CoNiSi2 in P21 by PET-OMat-S (machine-learned potential) => unit-cell volume 88.68 Å³, number of atoms in the cell 8
Zr2TiN in Immm, No. 71 by r²SCAN => unit-cell volume 135.4 Å³, number of formula units Z 2
Ta2MoCo9 in R3m, No. 160 by EAM (force field) => unit-cell volume (hexagonal axes) 439.3 Å³, number of atoms in the cell 36
InGaN2 in P3m1, No. 156 by LAK => unit-cell volume 55.79 Å³, number of formula units Z 1